Simulation summary

| crystal | symmetry | theory | Ni 3d electron count per atom (filled states) | occupied Ni 3d band centre relative to EF [eV] | Zn 3d electron count per atom (filled states) | occupied Zn 3d band centre relative to EF [eV] | N 2p electron count per atom (filled states) | occupied N 2p band centre relative to EF [eV] |
|---|---|---|---|---|---|---|---|---|
| MgNi6ZnN2 | Fm-3m | r2SCAN meta-GGA | 8.8 | -1.95 | 10 | -7.34 | 4.4 | -6.84 |